DFT results

Formula, Space group, System, Method, Result
Li3Al2, "R-3m, rhombohedral", -, RPBE, cell volume per atom 16.7 Å³ per atom
Pt (platinum), -, +3% uniaxial strain along [110], GFN1-xTB (tight binding), "strain energy -4.833 meV/atom; σ (uniaxial, tension positive) -1.497 GPa"